First-principles data

According to HSE06, MgNb2O6 [Pbcn] has a unit cell volume (Z = 4) of 406.8 Å³ and a volume per atom of 11.30 Å³. According to r2SCAN, TaNb3As4 [C2] has a unit cell volume (16 atoms) of 280.4 Å³. According to LDA, CdB [R-3m] has a unit cell volume (hexagonal axes) of 153.0 Å³ and a number of atoms in the cell of 12. According to PBEsol, HfZr$_{3}$Pd$_{2}$ intermetallic [P4mm] has a unit cell volume of 115.6 Å³ and a number of formula units Z of 1.